Simulation summary

formula & space group & theory & states at the Fermi level [per eV per atom] \\
\hline
Ni10DySi2 & P4/nmm & r2SCAN & 0.73 \\
La$_5$IrIn$_2$ & Pbam & r2SCAN & 0.94 \\
BaRu$_2$Sn$_2$B & P4/mmm & r2SCAN & 0.33 \\
LaMg3Si2 & C2/m & r2SCAN & 0.26 \\
Ni4SmSi & Cmmm & r2SCAN & 0.62 \\
YHfN2 & R-3m & r2SCAN & 0.21 \\
Y$_3$Ge$_3$Si$_2$ & P-62m & r2SCAN & 0.48 \\
NbWZn$_4$ & F-43m & r2SCAN & 0.38 \\
NbRh$_5$Ga$_4$ & P4/mmm & r2SCAN & 0.31 \\
LaMnO3 & Pnma & r2SCAN+U & 0.092 \\
VRhSb & F-43m & r2SCAN & 0.59 \\
Hf$_3$Zr$_3$NiSn$_2$ & P-62m & r2SCAN & 0.75 \\
GdSi & Pnma & r2SCAN & 0.32 \\
Ni3(O2)4 & R-3 & r2SCAN+U & 0.32 \\
La3Tl5 & Cmcm & r2SCAN & 0.60 \\
SnSb & I4mm & r2SCAN+rVV10 & 0.31 \\
La$_6$PdAu$_2$ & P2$_1$/c & r2SCAN & 1.04 \\
Mg$_2$NiRuGe$_2$ & Ibam & r2SCAN & 0.38 \\
Y2Ni7P4 & Pmn21 & r2SCAN & 0.54 \\
ZrCuAu & I4mm & r2SCAN & 0.33 \\
MgZr4Cu & P4/mmm & r2SCAN & 0.65 \\
La$_3$Ag$_2$Sn$_4$ & C2/m & r2SCAN & 0.38 \\
Mn$_2$N & C2/m & r2SCAN & 0.30 \\
Zr$_9$Nb$_4$O$_3$ & P6$_3$/mmc & r2SCAN & 0.58 \\